Q: What does DFT-r2SCAN give for YAlSe₃ (P2₁/c)?
A: The formation energy is -1.6 eV per atom.

Q: What does DFT-HSE06 give for Zr-site Ti (TiZr) (site 3 of 3) in Zr₁₀Ga₆C (P3̄1m) (doped with 10% titanium)?
A: The density of states N(E) averaged over approximately E_F ± 0.4 eV is 0.567 states/eV per atom.